{"compound": "Fm-3m TiN(100) on Pnnm CaCl2(100)", "method": "r2SCAN+rVV10", "minimum distance across the interface d_min [angstrom]": 2.72, "interface dipole Δ [eV]": -0.467}
{"compound": "stannite Cu2CdGeTe4(001)/SiC(100) [F-43m]", "method": "r2SCAN+rVV10", "minimum distance across the interface d_min [angstrom]": 2.08, "interface dipole Δ [eV]": -1.32}
{"compound": "η′-Cu6Sn5(100)/cubic Sc4C3(110)", "method": "r2SCAN+rVV10", "minimum distance across the interface d_min [angstrom]": 2.05, "interface dipole Δ [eV]": 2.21}
{"compound": "fcc Au(111)/cubic BP(110), fit 2", "method": "r2SCAN+rVV10", "minimum distance across the interface d_min [angstrom]": 2.21, "interface dipole Δ [eV]": -0.00895}
{"compound": "L12 ScRh3(100)/tetragonal BiOCl(001)", "method": "r2SCAN+rVV10", "minimum distance across the interface d_min [angstrom]": 2.44}
{"compound": "hexagonal CaTa4O11(10-12)/orthorhombic ZnGeN2(100)", "method": "r2SCAN+rVV10", "minimum distance across the interface d_min [angstrom]": 1.81}
{"compound": "orthorhombic Y3Ge5(001)/cubic BAs(110)", "method": "r2SCAN+rVV10", "minimum distance across the interface d_min [angstrom]": 2.02, "interface dipole Δ [eV]": -0.73}
{"compound": "Cmcm CrB(010) on F-43m AlSb(100)", "method": "r2SCAN+rVV10", "minimum distance across the interface d_min [angstrom]": 2.21, "interface dipole Δ [eV]": -0.71}
{"compound": "fcc Ag(100)/orthorhombic Sb2S3(100)", "method": "r2SCAN+rVV10", "minimum distance across the interface d_min [angstrom]": 2.43, "interface dipole Δ [eV]": 0.00}
{"compound": "Fm-3m Co2FeSi(110) on Pnma GdGaO3(001)", "method": "r2SCAN+rVV10", "minimum distance across the interface d_min [angstrom]": 1.91, "interface dipole Δ [eV]": 1.18}
{"compound": "tetragonal PaAs2(001)/monoclinic Al2O3(100)", "method": "r2SCAN+rVV10", "minimum distance across the interface d_min [angstrom]": 3.18, "interface dipole Δ [eV]": -0.14}
{"compound": "tetragonal TiAl3(101)/orthorhombic CaSO4(001)", "method": "r2SCAN+rVV10", "minimum distance across the interface d_min [angstrom]": 1.94, "interface dipole Δ [eV]": 1.22}
{"compound": "cubic Yb(100)/orthorhombic CuSbS2(100)", "method": "r2SCAN+rVV10", "minimum distance across the interface d_min [angstrom]": 2.63, "interface dipole Δ [eV]": -1.51}
{"compound": "tetragonal Pd4S(001)/cubic Dy2O3(110)", "method": "r2SCAN+rVV10", "minimum distance across the interface d_min [angstrom]": 2.06, "interface dipole Δ [eV]": 1.88}
{"compound": "Fm-3m Al(110) on I-42d CdSiAs2(110), fit 2", "method": "r2SCAN+rVV10", "minimum distance across the interface d_min [angstrom]": 2.51, "interface dipole Δ [eV]": -0.358}
{"compound": "cubic ThN(111)/β-Lu2Si2O7(010), fit 3", "method": "r2SCAN+rVV10", "minimum distance across the interface d_min [angstrom]": 2.20, "interface dipole Δ [eV]": 2.35}
{"compound": "fcc Pt(100)/zinc-blende AlSb(100)", "method": "r2SCAN+rVV10", "minimum distance across the interface d_min [angstrom]": 2.40, "interface dipole Δ [eV]": 0.395}
{"compound": "Fm-3m ThN(100) on Fm-3m PbS(100)", "method": "r2SCAN+rVV10", "minimum distance across the interface d_min [angstrom]": 2.85}
{"compound": "MAX-phase V2GaC(0001)/trigonal Sm2O2Se(01-11)", "method": "r2SCAN+rVV10", "minimum distance across the interface d_min [angstrom]": 2.02, "interface dipole Δ [eV]": 2.09}
{"compound": "cubic Cu3TaSe4(100)/cubic LaAlO3(100)", "method": "r2SCAN+rVV10", "minimum distance across the interface d_min [angstrom]": 1.96}
{"compound": "δ-NbN(100)/tetragonal AlInP2(100) [zincblende (110)]", "method": "r2SCAN+rVV10", "minimum distance across the interface d_min [angstrom]": 1.89, "interface dipole Δ [eV]": -1.48}
{"compound": "hexagonal Mg(10-11)/chalcopyrite-type CuPN2(110)", "method": "r2SCAN+rVV10", "minimum distance across the interface d_min [angstrom]": 1.99, "interface dipole Δ [eV]": -1.09}
{"compound": "fcc Au(111)/orthorhombic Si2CN4(100)", "method": "r2SCAN+rVV10", "minimum distance across the interface d_min [angstrom]": 2.20, "interface dipole Δ [eV]": -0.386}
{"compound": "tetragonal CoPt(101)/SnSe(100) [Pnma]", "method": "r2SCAN+rVV10", "minimum distance across the interface d_min [angstrom]": 2.62, "interface dipole Δ [eV]": 1.18}